First-principles data

| compound | space group | theory | result |
|---|---|---|---|
| Mo2Co3Si Laves phase | - | r2SCAN | Curie Weiss temperature -48 K |
| SrCa8Sb6 | R-3 | HSE06 + spin-orbit coupling | undoped conductivity over relaxation time (a, 900 K) 0.00059 ×10¹⁸ per Ω m s; undoped conductivity over relaxation time (c, 900 K) 0.0014 ×10¹⁸ per Ω m s |
| MnSc2HfSe6 | P-31c | r2SCAN+rVV10 | largest atomic moment 4.34 μB; magnetisation 0.00 T; lead of parallel spins over the best other order -20 meV per magnetic atom |
| KMnCrCl5 | C2/c | r2SCAN+U+rVV10 | electrons per atom (filled shells, Cl 3p) 5.6; band centre from the valence band top (filled shells, Cl 3p) -3.43 eV |